Calculated properties

When YRuAl [#187] is calculated with PBEsol, the direction-averaged ρλ is 10.90 10⁻¹⁶ Ω m², the ρλ figure of merit for basal-plane transport is 8.891 10⁻¹⁶ Ω m², the out-of-plane (c-axis) ρλ product is 19.87 10⁻¹⁶ Ω m², the ν (Hill average) is 0.351, the longitudinal wave velocity of the polycrystalline aggregate is 4.971 km/s and the polycrystalline transverse sound velocity is 2.380 km/s.